Computed values

| Compound | Space group | lab value | Method | CV at 50 K [J/(mol K)] | CV at 100 K [J/(mol K)] | CV at 200 K [J/(mol K)] | CV at 298 K [J/(mol K)] | CV at 600 K [J/(mol K)] | CV at 1000 K [J/(mol K)] |
|---|---|---|---|---|---|---|---|---|---|
| Zn3(AsO4)2 | P21/c | - | r²SCAN | 49 | 116 | 196 | 242 | 295 | 313 |
| BaTm2ZnO5 (barium thulium zinc oxide) | Pnma | - | r²SCAN | 38.7 | 92.7 | 158.4 | 188.1 | 214.2 | 220.5 |
| Ba5B4TeO14 | P4/mnc | - | r²SCAN | 108 | 216 | 343 | 418 | 526 | 566 |
| CuScSnS4 (copper scandium tin sulfide) | Imma | - | r²SCAN | 38.5 | 91.7 | 142.8 | 158.9 | 170.1 | 172.9 |
| NiPS4 | P-1 | - | r2SCAN+rVV10 | 37.2 | 68.4 | 108.0 | 126.0 | 142.8 | 147.0 |
| V4O7F5 | P1 | - | r2SCAN+U | 38 | 122 | 238 | 298 | 365 | 386 |
| BaSiP2 | C2/c | - | r2SCAN+rVV10 | 26.4 | 50.0 | 76.0 | 86.8 | 96.0 | 98.4 |
| Pb2O3 (lead oxide) | R-3 | Pb2O3 (P21/c): heat capacity 107.7 J/(mol K) (298.15 K) | r2SCAN+rVV10 | 32.5 | 59.0 | 91.5 | 106.5 | 119.5 | 123.0 |